Cu₃PSe₂S₂ (space group Pmn2₁, orthorhombic)
functional: r2SCAN + spin-orbit coupling
remark: The undoped crystal's own electrons and holes change the coefficient by 10 μV/K or more up to 10¹⁹ per cm³ at 900 K, and the second set's often at heavier doping and lower temperature too. Those values hang on the gap, and on giving electrons and holes the same relaxation time. r2SCAN usually makes a gap too narrow. HSE06 gives these bands a gap of 1.56 eV
undoped conductivity σ divided by scattering time τ at 600 K: 0.0024 ×10¹⁸ per Ω m s
undoped conductivity σ divided by scattering time τ at 900 K: 0.069 ×10¹⁸ per Ω m s

Ag₂MgSiSe₄ (space group I-42m, tetragonal)
functional: r2SCAN + spin-orbit coupling
undoped conductivity σ along lattice vector a divided by scattering time τ at 900 K: 0.0039 ×10¹⁸ per Ω m s
undoped conductivity σ along lattice vector c divided by scattering time τ at 900 K: 0.0031 ×10¹⁸ per Ω m s

BaLaCuS3 (space group Pnma)
functional: r2SCAN + spin-orbit coupling
remark: The undoped crystal's own electrons and holes change the coefficient by 10 μV/K or more up to 10¹⁸ per cm³ at 900 K, and the second set's often at heavier doping and lower temperature too. Those values hang on the gap, and on giving electrons and holes the same relaxation time. r2SCAN usually makes a gap too narrow
undoped conductivity σ along lattice vector a divided by scattering time τ at 900 K: 0.0026 ×10¹⁸ per Ω m s
ratio of b-axis electrical conductivity to relaxation time at 900 K without doping: 0.0055 ×10¹⁸ per Ω m s
undoped conductivity σ along lattice vector c divided by scattering time τ at 900 K: 0.0020 ×10¹⁸ per Ω m s

BaScS₂F (space group P4/mmm, tetragonal)
functional: r2SCAN + spin-orbit coupling
undoped conductivity σ divided by scattering time τ at 900 K: 0.00023 ×10¹⁸ per Ω m s

CaYBiSe₄ (space group P2/m, monoclinic)
functional: HSE06 + spin-orbit coupling
undoped conductivity σ divided by scattering time τ at 900 K: 0.00035 ×10¹⁸ per Ω m s

Ag₂GeTe₃ (space group Cc, monoclinic)
functional: r2SCAN + spin-orbit coupling
remark: The undoped crystal's own electrons and holes change the coefficient by 10 μV/K or more up to 10¹⁹ per cm³ at 300 K, up to 10¹⁹ at 600 K and up to 10²⁰ at 900 K, and the second set's often at heavier doping and lower temperature too. Those values, of which some even have their sign reversed, hang on the gap, and on giving electrons and holes the same relaxation time. r2SCAN usually makes a gap too narrow. HSE06 gives these bands a gap of 0.27 eV
σ/τ (undoped, best-conducting axis, 300 K): 0.38 ×10¹⁸ per Ω m s
σ/τ (undoped, best-conducting axis, 600 K): 1.6 ×10¹⁸ per Ω m s
σ/τ (undoped, best-conducting axis, 900 K): 4.1 ×10¹⁸ per Ω m s
undoped electrical conductivity over relaxation time along the second principal axis at 300 K: 0.17 ×10¹⁸ per Ω m s
undoped electrical conductivity over relaxation time along the second principal axis at 600 K: 0.88 ×10¹⁸ per Ω m s
undoped electrical conductivity over relaxation time along the second principal axis at 900 K: 2.4 ×10¹⁸ per Ω m s

GeNb3S6 (space group P63/mcm)
functional: HSE06 + spin-orbit coupling
undoped conductivity σ along lattice vector a divided by scattering time τ at 300 K: 200 ×10¹⁸ per Ω m s
undoped conductivity σ along lattice vector a divided by scattering time τ at 600 K: 190 ×10¹⁸ per Ω m s
undoped conductivity σ along lattice vector a divided by scattering time τ at 900 K: 190 ×10¹⁸ per Ω m s
undoped conductivity σ along lattice vector c divided by scattering time τ at 300 K: 8.7 ×10¹⁸ per Ω m s
undoped conductivity σ along lattice vector c divided by scattering time τ at 600 K: 8.9 ×10¹⁸ per Ω m s
undoped conductivity σ along lattice vector c divided by scattering time τ at 900 K: 9.4 ×10¹⁸ per Ω m s

CoB (space group Pnma, orthorhombic)
functional: r2SCAN + spin-orbit coupling
remark: The undoped crystal's own electrons and holes change the coefficient by 10 μV/K or more up to 10²¹ per cm³ at 300 K, up to 10²¹ at 600 K and up to 10²¹ at 900 K, and the second set's often at heavier doping and lower temperature too. Those values, of which some even have their sign reversed, hang on the overlap, and on giving electrons and holes the same relaxation time. r2SCAN can close a real gap. HSE06 gives these bands a gap of 0.11 eV
undoped conductivity σ along lattice vector c divided by scattering time τ at 300 K: 11 ×10¹⁸ per Ω m s
undoped conductivity σ along lattice vector c divided by scattering time τ at 600 K: 21 ×10¹⁸ per Ω m s
undoped conductivity σ along lattice vector c divided by scattering time τ at 900 K: 34 ×10¹⁸ per Ω m s